Ag2CuSbSe4 (space group Amm2) by DFT-r2SCAN → electronic DOS in a window of about ±0.4 eV centered on the Fermi energy 0.493 states/eV per atom
intermetallic TiFe2In (space group Fm-3m) by DFT-PBEsol → electronic DOS in a window of about ±0.4 eV centered on the Fermi energy 0.945 states/eV per atom, degree of spin polarisation around EF -55.05 %, maximum local spin moment 0.655 μB
Ba2SrAg (space group R3m) by TASK → electronic DOS in a window of about ±0.4 eV centered on the Fermi energy 0.954 states/eV per atom
BaPdRhGe2 (space group F222) by optPBE-vdW → electronic DOS in a window of about ±0.4 eV centered on the Fermi energy 0.565 states/eV per atom
intermetallic La4PdZn (space group P4/mcc), In substitutional on Pd, 1 in every 4 substituted by DFT-HSE06 → electronic DOS in a window of about ±0.4 eV centered on the Fermi energy 1.118 states/eV per atom
Cr3Si-type Nb3Al by OFR2 → electronic DOS in a window of about ±0.4 eV centered on the Fermi energy 1.258 states/eV per atom
intermetallic NiAl (space group P-3m1), Ga substitutional on Al (next to 9 Al and 3 Ni), 1 in every 27 substituted by DFT-r2SCAN → electronic DOS in a window of about ±0.4 eV centered on the Fermi energy 0.704 states/eV per atom
intermetallic Fe3Pd4Ni2 (space group C2/m) by OFR2 → electronic DOS in a window of about ±0.4 eV centered on the Fermi energy 0.817 states/eV per atom, degree of spin polarisation around EF -63.46 %, maximum local spin moment 3.195 μB